DFT results

Task: estimate the HSE06 result for a Si-on-In substitution in orthorhombic InAlBP3 (Pmn21) (substituted fraction x = 1/4) (remark: doubtful: it includes the strain energy of another functional's geometry).
Answer: energy of substitution 0.73 eV

Q: What does r²SCAN+D3(BJ)-ATM give for an In-on-Zn substitution (site 1 of 2) in tetragonal CdZn3S4 (P-4m2) (substituted fraction x = 1/12) (remark: doubtful: it includes the strain energy of another functional's geometry)?
A: The energy of substitution is 1.80 eV.

Q: What does PBEsol give for Zn substituting for Ga (site 5 of 6) in Ga6NP3As2 (Pm) (1 in 12)?
A: The energy of substitution is 0.37 eV.

Task: estimate the GAM result for an Yb-on-Ca substitution (site 1 of 2) in tetragonal Ca2InGaN2 (P4mm) (substituted fraction x = 1/8).
Answer: energy of substitution -0.42 eV

Task: estimate the PBEsol result for a Hf-on-Zr substitution (12-fold site) in orthorhombic Zr3Ni4Si4 (Immm) (substituted fraction x = 1/9).
Answer: energy of substitution 0.09 eV

Q: What does HSE06 give for a Lu-on-Bi substitution (3-fold site) in pilsenite (Bi4Te3) (substituted fraction x = 1/16) (remark: doubtful: it includes the strain energy of another functional's geometry)?
A: The energy of substitution is -0.65 eV.

Q: What does AM05 give for a Si-on-Ga substitution in orthorhombic La2GaAl5 (Amm2) (substituted fraction x = 1/4) (remark: doubtful: it includes the strain energy of another functional's geometry)?
A: The energy of substitution is -0.08 eV.

Q: What does PBEsol give for S substituting for F in CsSrF3 (Pm-3m) (1 in 21)?
A: The energy of substitution is 5.40 eV.